| Formula | Symmetry | Method | Sn 5s electron count per atom (filled states) | tin 5s band centre (filled states only, valence band top at zero) [eV] | Sn 5p electron count per atom (filled states) | S 3p electron count per atom (filled states) | Sulfur 3p band centre (filled states only, valence band top at zero) [eV] |
|---|---|---|---|---|---|---|---|
| Sr₂CaSnS₄ | P2/m, no. 10 | r2SCAN+rVV10 | 1.9 | -5.08 | 1.6 | 5.2 | -2.44 |